Calculated properties

orthorhombic MgB2O4 (Pbcn, no. 60), T = 600 K by r2SCAN meta-GGA → median free path (heat carriers) 2.1 nm, median speed (heat carriers) 4.5 km/s, median lifetime (heat carriers) 0.50 ps
tetragonal Ir3Si (I4/mcm, no. 140), T = 600 K by r2SCAN meta-GGA → median free path (heat carriers) 3.8 nm, median speed (heat carriers) 1.9 km/s, median lifetime (heat carriers) 2.3 ps
trigonal Rb6OTe2 (P-3m1, no. 164), T = 300 K by r2SCAN+rVV10 → median free path (heat carriers) 7.7 nm, median speed (heat carriers) 1.5 km/s, median lifetime (heat carriers) 5.0 ps
triclinic CdGe2O5 (P-1, no. 2), T = 600 K by r2SCAN meta-GGA → median free path (heat carriers) 4.5 nm, median speed (heat carriers) 2.6 km/s, median lifetime (heat carriers) 1.9 ps